Computed values

C54-TiSi<sub>2</sub>(010) contact on Si(001) with N_Si at the interface, 1.35 x 10^14 cm^-2
functional: HSE06
remark: another sort of site lies lower; a nearly equal site gives another shift; an idealized interface; the same calculation in r2SCAN failed its lab check
electron Schottky barrier height: 0.70 eV
p-type SBH: 0.45 eV

YNi<sub>5</sub>/4H-SiC (0001) metal-semiconductor junction
functional: r2SCAN with HSE06 band edges
remark: this method failed its lab check
Schottky barrier Φ<sub>n</sub>: 1.51 eV
Schottky barrier Φ<sub>p</sub>: 1.63 eV

Im-3m Fe(110) on I-42d CuAlTe2(110), fit 2
functional: r2SCAN+rVV10 with HSE06 band edges
remark: this method failed a lab check: a barrier's change between two metals on one substrate
Schottky barrier Φ<sub>n</sub>: 1.21 eV
Schottky barrier Φ<sub>p</sub>: 0.900 eV

La on Si(111)
functional: r2SCAN with HSE06 band edges
Schottky barrier Φ<sub>n</sub>: 0.13 eV
Schottky barrier Φ<sub>p</sub>: 0.99 eV
observed: La on Si: Schottky barrier for electrons = 0.4 eV (n-type), Schottky barrier for holes = 0.7 eV (p-type)

Zr<sub>5</sub>Si<sub>3</sub> (10-10) (P6<sub>3</sub>/mcm)/AuBr (001) (P4<sub>2</sub>/ncm) Schottky contact
functional: r2SCAN+rVV10 with HSE06 band edges
remark: this method failed a lab check: a barrier's change between two metals on one substrate
Schottky barrier Φ<sub>n</sub>: 2.21 eV
Schottky barrier Φ<sub>p</sub>: 0.30 eV

TbAs (100) (Fm-3m)/LiNbO<sub>2</sub> (0001) (P6<sub>3</sub>/mmc) Schottky contact
functional: r2SCAN+rVV10 with HSE06 band edges
remark: this method failed a lab check: a barrier's change between two metals on one substrate; 4f levels left out
Schottky barrier Φ<sub>n</sub>: 2.17 eV
Schottky barrier Φ<sub>p</sub>: 0.18 eV

PtSi/Si (111) metal-semiconductor junction, with Ga segregated at the interface
functional: r2SCAN with HSE06 band edges
remark: this method failed its lab check
Schottky barrier Φ<sub>n</sub>: 0.69 eV
Schottky barrier Φ<sub>p</sub>: 0.43 eV

Ti<sub>3</sub>O (10-10) (P-31c)/La<sub>2</sub>Si<sub>2</sub>O<sub>7</sub> (001) (P2<sub>1</sub>/c) Schottky contact
functional: r2SCAN+rVV10 with HSE06 band edges
remark: this method failed a lab check: a barrier's change between two metals on one substrate
Schottky barrier Φ<sub>n</sub>: 2.37 eV
Schottky barrier Φ<sub>p</sub>: 4.58 eV